Computed values

When rhombohedral SnZnPb2S4 [R-3m] is calculated with PET-OMAD-S (machine-learned potential), the volume of the unit cell (hexagonal axes) is 536.6 Å³ and the number of atoms in the cell is 24. When monoclinic Ni4GeSi3 [P2_1] is calculated with GFN1-xTB (tight binding) (remark: doubtful: it relaxed to a cell whose proportions differ from the given one's by over 8%), the volume of the unit cell is 220.7 Å³ and the number of formula units Z is 2. We ran HSE06+D3 on PF3 [Ama2] (remark: doubtful: two programs disagree under rev-vdW-DF2) and found that its cell volume V (Z = 4) is 291.9 Å³. When monoclinic InTe2Se [P2_1/m] is calculated with r2SCAN+rVV10, the cell volume V (8 atoms) is 238.9 Å³ and the volume per atom is 29.86 Å³. When tetragonal AlScAs2 [P-4m2] is calculated with DFT (r2SCAN), the conventional cell volume (4 atoms) is 102.5 Å³. When CaMgP2Se6 [R3] is calculated with r2SCAN+D3(BJ), the volume of the unit cell (hexagonal axes) is 756.6 Å³ and the number of formula units Z is 3. When tetragonal SnCo2Sc3 [P4/mmm] is calculated with SevenNet-0 (machine-learned potential), the cell volume V is 107.7 Å³ and the number of atoms in the cell is 6. When Zr2GeTiO8 [I-4] is calculated with rigid-ion Morse (force field), the cell volume V is 258.0 Å³ and the number of atoms in the cell is 24. When monoclinic Al8C3Si3 [C2/m] is calculated with SevenNet-0 (machine-learned potential) (remark: doubtful: it relaxed to a cell whose proportions differ from the given one's by over 8%), the unit cell volume is 433.1 Å³ and the number of formula units Z is 2. When rhombohedral TiMgSc2B4N2 [R3m] is calculated with DFT (r2SCAN), the unit-cell volume (hexagonal axes) is 299.7 Å³, the number of atoms in the cell is 30 and the volume per atom is 9.990 Å³. We ran r2SCAN+rVV10 on hexagonal Ga2Ni3Sc [P6_3/mmc] and found that its unit cell volume (12 atoms) is 159.1 Å³. When In2Ga2PAs3 [Pmm2] is calculated with PET-OMAD-S (machine-learned potential), the unit cell volume is 197.6 Å³ and the number of atoms in the cell is 8. When monoclinic Sr4AsI5 [C2/m] is calculated with hybrid DFT (HSE06), the volume of the conventional unit cell is 859.7 Å³ and the number of atoms in the cell is 20. When orthorhombic Ir2MgGe2 [Pmmn] is calculated with r2SCAN+rVV10+SOC, the volume of the unit cell (10 atoms) is 161.6 Å³ and the volume per atom is 16.16 Å³. We ran DFT (r2SCAN) on rocksalt hafnium(IV) carbide [Fm-3m] and found that its unit cell volume is 99.50 Å³ and its number of formula units Z is 4. We ran DFT (r2SCAN) on cubic Al4In3Sr11 [Fm-3m] and found that its unit-cell volume (144 atoms) is 5410 Å³. We ran DFT (r2SCAN) on hexagonal Au2Ac [P6/mmm] and found that its unit-cell volume is 79.05 Å³ and its number of atoms in the cell is 3. We ran hybrid DFT (HSE06) on monoclinic SnZnCu2Se3S [Cm] and found that its volume of the unit cell (16 atoms) is 361.6 Å³ and its volume per atom is 22.60 Å³. We ran SevenNet-0 (machine-learned potential) on perovskite rubidium trifluoromanganate and found that its volume of the conventional unit cell (Z = 1) is 80.53 Å³. We ran DFT (r2SCAN) on Zr21S8 [I4/m] and found that its volume of the conventional unit cell is 1148 Å³ and its number of atoms in the cell is 58. We ran DFT (r2SCAN) on tetragonal Mg2GeO4 (magnesium orthogermanate) [I-42d] and found that its unit cell volume (28 atoms) is 338.5 Å³ and its volume per atom is 12.09 Å³. When cubic RhTlFr2F6 [Fm-3m] is calculated with r2SCAN+SOC, the cell volume is 804.8 Å³ and the number of formula units Z is 4. When TaNb3N4 [P21/m] is calculated with SevenNet-l3i5 (machine-learned potential), the unit cell volume is 177.9 Å³, the number of formula units Z is 2 and the volume per atom is 11.12 Å³. We ran DFT (PBE) on cubic Cu2Ta [Fd-3m] and found that its conventional cell volume is 333.4 Å³ and its number of formula units Z is 8. We ran DFT (r2SCAN) on orthorhombic Pd3SrGe [Imma] and found that its volume of the conventional unit cell is 415.6 Å³ and its number of formula units Z is 4. We ran DFT (r2SCAN) on orthorhombic NiHfGe2 [Pmn2_1] and found that its unit cell volume (Z = 2) is 128.1 Å³. When high-pressure orthorhombic iron tetraphosphide is calculated with hybrid DFT (HSE06), the volume of the unit cell (20 atoms) is 278.6 Å³. When trigonal GaMgLi [P-3m1] is calculated with DFT (r2SCAN), the unit cell volume is 106.4 Å³ and the number of atoms in the cell is 6. We ran r2SCAN+rVV10 on tetragonal BaK8Te6 [I-42m] and found that its unit cell volume (Z = 2) is 1148 Å³. When rhombohedral EuCO3 (europous carbonate) [R3m] is calculated with DFT (PBE), the volume of the unit cell (hexagonal axes) is 198.2 Å³, the number of atoms in the cell is 15 and the volume per atom is 13.21 Å³. We ran mBEEF on KRhF6 [R-3] and found that its cell volume V (hexagonal axes) is 380.0 Å³, its number of formula units Z is 3 and its volume per atom is 15.83 Å³. We ran DFT (r2SCAN) on tetragonal Rh4ZrLa2As3 [P-4m2] and found that its conventional cell volume is 191.6 Å³ and its number of atoms in the cell is 10.